Simulation summary

Task: estimate the r²SCAN result for HfCoNiCu (space group Pmmm).
Answer: ħω_p (intraband, unscreened) 2.53 eV, lowest principal unscreened plasma frequency 2.22 eV, energy of the lowest-lying plasmon 15.77 eV, αs (opaque sample) 40 %, luminous transmittance of a 10 nm thick film 12 % and spectral width of the indefinite-permittivity range 0.00 eV